Computed values

We ran r²SCAN on orthorhombic InAlP2 (space group Pmc21) and found that its density ρ is 3.68 g cm⁻³, its energy relative to the most stable decomposition products is 11 meV atom⁻¹ and its cohesive energy E_c is 3.74 eV/atom.
We ran r²SCAN on tetragonal Cs2LuAlO4 (space group I-4) and found that its magnetic moment is 0.00 μB/atom.
We ran r²SCAN on Mg5Hg3 (space group P63/mcm) and found that its magnetic moment is 0.00 μB/atom.
When CaDyS2 (space group Fd-3m) (wavelength: 555, thickness: 200) is calculated with PBEsol, for the best-conducting or the mean polarisation, the energy ħω_pl of the lowest plasma resonance (highest-conductivity or mean polarisation) is 2.07 eV.
We ran r2SCAN+rVV10 on CaCuIn2 (space group Cmcm) and found that its formation enthalpy is -0.41 eV/atom.
When hexagonal TaVN2 (space group P-6m2) is calculated with GGA-PBEsol, the B_0 is 351 GPa.
We ran GGA-PBE on orthorhombic Ta2WOs3Si3 (space group Ima2) and found that its density ρ is 15.03 g cm⁻³, its energy relative to the most stable decomposition products is 85 meV atom⁻¹, its cohesive energy E_c is 7.43 eV/atom and its Fermi-level density of states is 0.73 per eV per atom.
When cubic Cs3SbO4 (space group I-43m) is calculated with r²SCAN, the magnetic moment is 0.00 μB/atom.